DFT results

Within r²SCAN, Cu2Au4GaSb in R-3m is found to have a distance to the convex hull of 125 meV atom⁻¹, a cohesive energy (E_coh) of 3.33 eV atom⁻¹, a total DOS at the Fermi energy of 0.30 per eV per atom, a bare Sommerfeld coefficient of 5.68 mJ/(mol K²), a crystal density of 13.33 g/cm3 and a heat of formation with spin-orbit effects included of 0.026 eV atom⁻¹.
Ag4F3 in Amm2 was studied in r²SCAN, where its distance to the convex hull equals 72 meV atom⁻¹, its cohesive energy (E_coh) equals 2.98 eV atom⁻¹, its total DOS at the Fermi energy equals 0.24 per eV per atom, its bare Sommerfeld coefficient equals 3.99 mJ/(mol K²) and its crystal density equals 7.98 g/cm3.
Cs3Mn2InBr9 in P-3m1 was studied in r²SCAN+U+rVV10, where its distance to the convex hull equals 47 meV atom⁻¹, its total DOS at the Fermi energy equals 0.20 per eV per atom, its bare Sommerfeld coefficient equals 6.9 mJ/(mol K²) and its crystal density equals 4.57 g/cm3.
Within r²SCAN, Pu2Rh3P in R-3m is found to have a distance to the convex hull of 20 meV atom⁻¹, a cohesive energy (E_coh) of 5.27 eV atom⁻¹, a total DOS at the Fermi energy of 0.68 per eV per atom, a bare Sommerfeld coefficient of 9.54 mJ/(mol K²), a crystal density of 13.55 g/cm3 and a heat of formation with spin-orbit effects included of -0.919 eV atom⁻¹.
La12ZrIn3 in P4/mmm was studied in r²SCAN, where its distance to the convex hull equals 52 meV atom⁻¹, its cohesive energy (E_coh) equals 4.00 eV atom⁻¹, its total DOS at the Fermi energy equals 1.21 per eV per atom, its bare Sommerfeld coefficient equals 45.4 mJ/(mol K²) and its crystal density equals 6.65 g/cm3.
Within r²SCAN, LaMgPdGa2 in Imm2 is found to have a distance to the convex hull of 75 meV atom⁻¹, a cohesive energy (E_coh) of 3.79 eV atom⁻¹, a total DOS at the Fermi energy of 0.45 per eV per atom, a bare Sommerfeld coefficient of 5.25 mJ/(mol K²) and a crystal density of 6.50 g/cm3.
CaPdZnGe2 in I-4m2 was studied in r²SCAN, where its distance to the convex hull equals 0.0 meV atom⁻¹, its cohesive energy (E_coh) equals 3.67 eV atom⁻¹, its total DOS at the Fermi energy equals 0.29 per eV per atom, its bare Sommerfeld coefficient equals 3.35 mJ/(mol K²) and its crystal density equals 6.38 g/cm3.
Ti4Zn3Al2 in C2/m was studied in r²SCAN, where its distance to the convex hull equals 110 meV atom⁻¹, its cohesive energy (E_coh) equals 3.62 eV atom⁻¹, its total DOS at the Fermi energy equals 0.49 per eV per atom, its bare Sommerfeld coefficient equals 10.35 mJ/(mol K²) and its crystal density equals 5.18 g/cm3.
Y6PdAs2Se3 in C2/m was studied in r²SCAN, where its distance to the convex hull equals 39 meV atom⁻¹, its cohesive energy (E_coh) equals 5.29 eV atom⁻¹, its total DOS at the Fermi energy equals 0.49 per eV per atom, its bare Sommerfeld coefficient equals 13.9 mJ/(mol K²) and its crystal density equals 5.83 g/cm3.
Within r²SCAN, LaIrPtGa5 in Imm2 is found to have a distance to the convex hull of 51 meV atom⁻¹, a cohesive energy (E_coh) of 4.58 eV atom⁻¹, a total DOS at the Fermi energy of 0.30 per eV per atom, a bare Sommerfeld coefficient of 5.60 mJ/(mol K²), a crystal density of 9.79 g/cm3 and a heat of formation with spin-orbit effects included of -0.705 eV atom⁻¹.
Rb3U2PuS6 in C2/m was studied in r²SCAN+rVV10, where its distance to the convex hull equals 0.0 meV atom⁻¹, its cohesive energy (E_coh) equals 4.88 eV atom⁻¹, its total DOS at the Fermi energy equals 0.24 per eV per atom, its bare Sommerfeld coefficient equals 6.6 mJ/(mol K²), its crystal density equals 5.70 g/cm3 and its heat of formation with spin-orbit effects included equals -1.803 eV atom⁻¹.
Within r²SCAN, NbPd7 in I4/mmm is found to have a distance to the convex hull of 22 meV atom⁻¹, a cohesive energy (E_coh) of 4.68 eV atom⁻¹, a total DOS at the Fermi energy of 0.41 per eV per atom, a bare Sommerfeld coefficient of 7.68 mJ/(mol K²) and a crystal density of 11.5 g/cm3.
Within r²SCAN+rVV10, La6SiBi2Te3 in C2/m is found to have a distance to the convex hull of 14 meV atom⁻¹, a cohesive energy (E_coh) of 5.10 eV atom⁻¹, a total DOS at the Fermi energy of 0.39 per eV per atom, a bare Sommerfeld coefficient of 11.0 mJ/(mol K²), a crystal density of 6.72 g/cm3 and a heat of formation with spin-orbit effects included of -1.523 eV atom⁻¹.
Ag2SnSb in C2/m was studied in r²SCAN, where its distance to the convex hull equals 155 meV atom⁻¹, its cohesive energy (E_coh) equals 2.74 eV atom⁻¹, its total DOS at the Fermi energy equals 0.31 per eV per atom, its bare Sommerfeld coefficient equals 2.96 mJ/(mol K²), its crystal density equals 8.29 g/cm3 and its heat of formation with spin-orbit effects included equals 0.148 eV atom⁻¹.
Within r²SCAN, Ag3ZnGa3 in P63/m is found to have a distance to the convex hull of 96 meV atom⁻¹, a cohesive energy (E_coh) of 2.59 eV atom⁻¹, a total DOS at the Fermi energy of 0.27 per eV per atom, a bare Sommerfeld coefficient of 4.48 mJ/(mol K²) and a crystal density of 8.49 g/cm3.
Within r²SCAN+rVV10, BaRuGe in P4/nmm is found to have a distance to the convex hull of 12 meV atom⁻¹, a cohesive energy (E_coh) of 4.83 eV atom⁻¹, a total DOS at the Fermi energy of 0.41 per eV per atom, a bare Sommerfeld coefficient of 2.91 mJ/(mol K²) and a crystal density of 6.82 g/cm3.
Within r²SCAN, Ni2Pd3Cu in P4/mmm is found to have a distance to the convex hull of 43 meV atom⁻¹, a cohesive energy (E_coh) of 4.26 eV atom⁻¹, a total DOS at the Fermi energy of 1.15 per eV per atom, a bare Sommerfeld coefficient of 16.20 mJ/(mol K²) and a crystal density of 10.61 g/cm3.
Sc2Ni2Be in C2/c was studied in r²SCAN, where its distance to the convex hull equals 13 meV atom⁻¹, its cohesive energy (E_coh) equals 4.64 eV atom⁻¹, its total DOS at the Fermi energy equals 0.72 per eV per atom, its bare Sommerfeld coefficient equals 8.55 mJ/(mol K²) and its crystal density equals 4.91 g/cm3.
Within r²SCAN, Sc2Ti2Ge2N in I4/mmm is found to have a distance to the convex hull of 30 meV atom⁻¹, a cohesive energy (E_coh) of 5.46 eV atom⁻¹, a total DOS at the Fermi energy of 0.74 per eV per atom, a bare Sommerfeld coefficient of 12.25 mJ/(mol K²) and a crystal density of 4.98 g/cm3.
Within r²SCAN, Sc6AuZn5 in Cmmm is found to have a distance to the convex hull of 0.0 meV atom⁻¹, a cohesive energy (E_coh) of 3.40 eV atom⁻¹, a total DOS at the Fermi energy of 0.67 per eV per atom, a bare Sommerfeld coefficient of 19.0 mJ/(mol K²), a crystal density of 5.90 g/cm3 and a heat of formation with spin-orbit effects included of -0.498 eV atom⁻¹.
Within r²SCAN, Sr3Ca3Au4 in Amm2 is found to have a distance to the convex hull of 23 meV atom⁻¹, a cohesive energy (E_coh) of 3.24 eV atom⁻¹, a total DOS at the Fermi energy of 0.70 per eV per atom, a bare Sommerfeld coefficient of 16.4 mJ/(mol K²), a crystal density of 6.54 g/cm3 and a heat of formation with spin-orbit effects included of -0.709 eV atom⁻¹.
Within r²SCAN, Sc5SeS4 in R-3m is found to have a distance to the convex hull of 33 meV atom⁻¹, a cohesive energy (E_coh) of 5.50 eV atom⁻¹, a total DOS at the Fermi energy of 0.59 per eV per atom, a bare Sommerfeld coefficient of 13.9 mJ/(mol K²) and a crystal density of 3.94 g/cm3.
Within r²SCAN, ScTiGa2 in P4/mmm is found to have a distance to the convex hull of 55 meV atom⁻¹, a cohesive energy (E_coh) of 4.15 eV atom⁻¹, a total DOS at the Fermi energy of 0.66 per eV per atom, a bare Sommerfeld coefficient of 6.20 mJ/(mol K²) and a crystal density of 5.71 g/cm3.
Within r²SCAN, dichromium carbide (Cr2C) in P-3m1 is found to have a distance to the convex hull of 82 meV atom⁻¹, a cohesive energy (E_coh) of 4.78 eV atom⁻¹, a total DOS at the Fermi energy of 0.71 per eV per atom, a bare Sommerfeld coefficient of 5.04 mJ/(mol K²) and a crystal density of 6.35 g/cm3.
Within r²SCAN, VMo2CoP4 in P-3m1 is found to have a distance to the convex hull of 14 meV atom⁻¹, a cohesive energy (E_coh) of 4.99 eV atom⁻¹, a total DOS at the Fermi energy of 0.44 per eV per atom, a bare Sommerfeld coefficient of 8.32 mJ/(mol K²) and a crystal density of 6.51 g/cm3.
Within r²SCAN+rVV10, Tl2PuSnSe4 in P2/m is found to have a distance to the convex hull of 28 meV atom⁻¹, a cohesive energy (E_coh) of 3.74 eV atom⁻¹, a total DOS at the Fermi energy of 0.40 per eV per atom, a bare Sommerfeld coefficient of 7.52 mJ/(mol K²), a crystal density of 7.78 g/cm3 and a heat of formation with spin-orbit effects included of -0.874 eV atom⁻¹.
YHf2NiCu2Al3 in Amm2 was studied in r²SCAN, where its distance to the convex hull equals 40 meV atom⁻¹, its cohesive energy (E_coh) equals 4.96 eV atom⁻¹, its total DOS at the Fermi energy equals 0.58 per eV per atom, its bare Sommerfeld coefficient equals 12.24 mJ/(mol K²), its crystal density equals 7.86 g/cm3 and its heat of formation with spin-orbit effects included equals -0.506 eV atom⁻¹.
Within r²SCAN, AuZnSb2 in Cm is found to have a distance to the convex hull of 116 meV atom⁻¹, a cohesive energy (E_coh) of 2.50 eV atom⁻¹, a total DOS at the Fermi energy of 0.36 per eV per atom, a bare Sommerfeld coefficient of 3.36 mJ/(mol K²), a crystal density of 8.98 g/cm3 and a heat of formation with spin-orbit effects included of -0.002 eV atom⁻¹.
Within r²SCAN, Zr3Mn2Al in P4/mmm is found to have a distance to the convex hull of 112 meV atom⁻¹, a cohesive energy (E_coh) of 4.70 eV atom⁻¹, a total DOS at the Fermi energy of 0.67 per eV per atom, a bare Sommerfeld coefficient of 9.42 mJ/(mol K²) and a crystal density of 5.97 g/cm3.
La2Co2PdP4 in P-4m2 was studied in r²SCAN, where its distance to the convex hull equals 62 meV atom⁻¹, its cohesive energy (E_coh) equals 4.93 eV atom⁻¹, its total DOS at the Fermi energy equals 0.34 per eV per atom, its bare Sommerfeld coefficient equals 7.11 mJ/(mol K²) and its crystal density equals 6.63 g/cm3.
Within r²SCAN, Y2PdGa in Amm2 is found to have a distance to the convex hull of 46 meV atom⁻¹, a cohesive energy (E_coh) of 4.59 eV atom⁻¹, a total DOS at the Fermi energy of 0.67 per eV per atom, a bare Sommerfeld coefficient of 6.28 mJ/(mol K²) and a crystal density of 6.37 g/cm3.
Within r²SCAN, Ca2PdAuP2 in P-6m2 is found to have a distance to the convex hull of 0.0 meV atom⁻¹, a cohesive energy (E_coh) of 4.16 eV atom⁻¹, a total DOS at the Fermi energy of 0.17 per eV per atom, a bare Sommerfeld coefficient of 2.40 mJ/(mol K²), a crystal density of 6.05 g/cm3 and a heat of formation with spin-orbit effects included of -1.087 eV atom⁻¹.